{"compound": "Pd2CuSi", "space_group": "Cmcm, orthorhombic", "method": "DFT (r2SCAN)", "density [g cm⁻³]": 9.37, "E_hull (compound itself excluded from the hull) [meV per atom]": 80, "cohesive energy per atom [eV/atom]": 4.62, "density of states at the Fermi level [per eV per atom]": 0.37}
{"compound": "ordered In0.5Al0.5P", "space_group": "P-4m2, tetragonal", "method": "DFT (PBEsol)", "transverse wave speed cT in a polycrystalline solid [km s⁻¹]": 3.197, "elastic Debye temperature θD [K]": 374.6}
{"compound": "AlAs (aluminum arsenide)", "system": "P = 2 GPa", "method": "hybrid DFT (HSE06)", "computed energy band gap [eV]": 2.09, "expt.": "AlAs (F-43m) at ambient pressure: band gap 2.16 eV (298 K)"}
{"compound": "CuAg2Sn", "space_group": "Fm-3m, cubic", "method": "PET-MAD-S 1.6 (machine-learned potential)", "remark": "without LO-TO splitting", "top zone-centre optical mode [cm-1]": 141}